TaNb₂O₆ [P4₂/mnm] by r2SCAN → wavelength of the dip in R(λ) 440 nm, reflectance R(λ_dip) 9 %
BaPdSb [P6̄m2] by r2SCAN+rVV10 → wavelength of the dip in R(λ) 410 nm, reflectance R(λ_dip) 18 %
lautite (CuAsS) by r2SCAN → wavelength of the dip in R(λ) 720 nm, reflectance R(λ_dip) 34 %
PdPtCuSn [F4̄3m] by r2SCAN → wavelength of the dip in R(λ) 410 nm, reflectance R(λ_dip) 24 %
SrRhPdSi₂ [I4̄m2] by r2SCAN → wavelength of the dip in R(λ) 450 nm, reflectance R(λ_dip) 32 %
TaPd12Zn3 [P4/mmm] by r2SCAN → wavelength of the dip in R(λ) 420 nm, reflectance R(λ_dip) 52 %
Pt3Rh2Se10 [P-3m1] by r2SCAN+rVV10 → wavelength of the dip in R(λ) 520 nm, reflectance R(λ_dip) 47 %
DyCuPb [P63/mmc] by r2SCAN → wavelength of the dip in R(λ) 460 nm, reflectance R(λ_dip) 39 %